DFT results

Mn₂F₅ [No. 15]
functional: r2SCAN+U+rVV10
magnetic moment: 9.00 μB/formula unit

NiPt2Zn [P4/mmm]
functional: DFT-r2SCAN
magnetic moment: 1.22 μB/formula unit